Calculated properties

Ba2InSb2F (P212121) was studied in r2SCAN+rVV10, where its net moment equals 0.00 μB per formula unit.

MgV3O8 (P21/c) was studied in r2SCAN+U (remark: the magnetic order is undecided), where its net moment equals 1.00 μB per formula unit.

Within r2SCAN+U, Cu3Ta7O19 (P63) is found to have a net moment of 0.00 μB per formula unit.

Within r2SCAN, the sodium bismuth oxide Na3BiO3 (I-43m) is found to have a net moment of 0.00 μB per formula unit.